{"compound": "PtAu", "space_group": "P-6m2", "method": "PET-OMat-S (machine-learned potential)", "unit cell volume (Z = 1) [Å³]": 33.43}